DFT results

Crystal	Space group	Case	Theory	Remark	Result
monoclinic AgSi2Bi2As	Cc	-	vdW-DF3-opt2	-	near-Fermi-level density of states (DOS, window half-width ≈ 0.4 eV) 0.255 states/eV per atom
HoSCl	Pmmn	-	r2SCAN+rVV10	-	electron effective mass 0.75 mₑ
C18H10Cl2O2S2	P21/c	-	r2SCAN+D4	-	ΔHf -0.16 eV/atom
WC-type ZrTe(10-10) on top of defect chalcopyrite ZnAl2Te4(100)	-	-	r2SCAN+rVV10 with HSE06 band edges	this method failed a lab check: a barrier's change between two metals on one substrate	barrier height ΦBn 0.61 eV; barrier height ΦBp 1.58 eV
monoclinic C7H3Li2NO4	C2/c	-	r2SCAN+rVV10	-	first-neighbor distance r(C–H) 1.08 Å; first-neighbor distance r(C–O) 1.24 Å; first-neighbor distance r(C–N) 1.34 Å; shortest C–C bond length 1.39 Å; first-neighbor distance r(Li–O) 1.87 Å
KNpO2(CO3)	P63/mmc	-	r2SCAN+U	-	average Bader charge of K 0.89 e; average Bader charge of Np 2.63 e; average Bader charge of C 2.36 e; average Bader charge of O -1.18 e
cristobalite-type boron arsenate	I-4	Cl(O) defect, in the growth that favours it most	r2SCAN with HSE06 band edges	-	formation energy E_f of the defect with charge +1 for a Fermi level at the top of the valence band -0.82 eV; formation energy E_f of the defect with charge 0 for a Fermi level at the top of the valence band 3.64 eV; formation energy E_f of the defect with charge -1 for a Fermi level at the top of the valence band 7.66 eV
hexagonal CoGe (cobalt monogermanide)	P6_3/mmc	started as wurtzite	MS-PBEl	doubtful: it includes the strain energy of another functional's geometry	ΔE (vs. C2/m phase) 549.1 meV/atom
orthorhombic ZnCrO4 (zinc chromate(VI))	Cmcm	temperature: 300	r2SCAN meta-GGA	-	phonon thermal conductivity along the c axis at room temperature from r2SCAN Boltzmann transport calculations 3.72 W/mK; κL(isotopically pure)/κL(natural) − 1 (r2SCAN, 300 K) 1.1 %
tetragonal Co8Si	I4/mmm	-	r2SCAN meta-GGA	-	N_3d(EF) of Co in states/(eV·Co atom) 0.62; N_3p(EF) of Si in states/(eV·Si atom) 0.27
hexagonal NaIr3B2	P6/mmm	-	r2SCAN meta-GGA	-	absorption cross section per unit volume of a small sphere in water from 400 to 700 nm 20 μm²/μm³; absorption cross section per unit volume of a small sphere in water from 700 to 1350 nm 7.8 μm²/μm³
tetragonal PdAgAu2	P4/mmm	-	r2SCAN meta-GGA	-	N_4d(EF) of Pd in states/(eV·Pd atom) 0.51; N_4d(EF) of Ag in states/(eV·Ag atom) 0.038; N_5d(EF) of Au in states/(eV·Au atom) 0.12
orthorhombic YBiCr2O8	F222	-	r2SCAN+U	-	TC 59 K; mean-field estimate of the ordering temperature 81 K; θCW 80 K; magnon bandwidth W 77 meV; spin-wave stiffness 159 meV Å²; micromagnetic exchange stiffness 0.78 pJ/m
tetragonal NiRhTeO6	P4_2nm	-	PBEsol+U	-	highest infrared-active longitudinal optical mode frequency 719 cm^-1
orthorhombic Lu2ZrO5	Cmcm	Hf(Lu) defect	r2SCAN with HSE06 band edges	-	trap level Et − Ev (+1/0) 5.10 eV; trap depth Ec − Et (+1/0) 0.70 eV
monoclinic AgS2	C2/m	-	r2SCAN+rVV10	-	hole mass 6° off the ab-plane normal 0.84 mₑ; b-axis hole mass mh,b 1.6 mₑ; hole mass 6° off the a-axis 2.1 mₑ